DFT results

[r2SCAN meta-GGA] orthorhombic LaTa3O9 (Pnma): surface oxygen vacancy formation energy = 5.17 eV
[r²SCAN+U] orthorhombic NaGdTiO4 (Pbcm): surface oxygen vacancy formation energy = 6.04 eV